First-principles data

Crystal & Symmetry & System & Method & Remark & Result \\
\hline
EuLaO3 & Pnma & - & DFT (r2SCAN) & the magnetic order is undecided & net moment 1.2 μB/atom \\
B2 OsTi & Pm-3m & - & DFT (PBEsol) & - & phonon-limited resistivity at 300 K 4 μΩ cm \\
antifluorite K2Se & - & - & PBE+D3(BJ) & doubtful & hole mass (harmonic mean over directions) 8.208 m_e \\
PtCoMn & Imm2 & - & DFT (r2SCAN) & the magnetic order is undecided & net moment 0.0 μB/atom \\
O3-ScNaO2 & R-3m & - & DFT (PBEsol) & - & shear modulus (Hill average) 75.35 GPa; Young's modulus (Hill average) 184.3 GPa; elastic constant C11 276.2 GPa; elastic constant C12 70.13 GPa; elastic constant C13 40.47 GPa \\
TiBrCl & P4/nmm & (100) surface, 11.5 Å film & DFT (PBE) & - & mean distance to the nearest neighbour 2.609 Å; distance between the film's outermost nuclei 10.84 Å; shortest distance between two atoms 2.442 Å \\
Pd3MgLu2 & P4/mmm & - & DFT (PBEsol) & - & energy of formation -0.8 eV/atom \\
TlRb3F4 & Pm-3m & - & DFT (r2SCAN) & - & volume 22 Å³/atom \\